DFT results

- trigonal Ta₄V₅ [P3̄m1]: HSE12s (remark: doubtful: it relaxed to a cell whose proportions differ from the given one's by over 8%) calculated VBM–CBM gap 0.00 eV